Computed values

Ba2YO3Br (P4/nmm)
functional: r2SCAN
valence-band separation Ev1 − Ev2: 0.00 eV

AgHgI (Pm)
functional: r2SCAN+rVV10
valence-band separation Ev1 − Ev2: 0.57 eV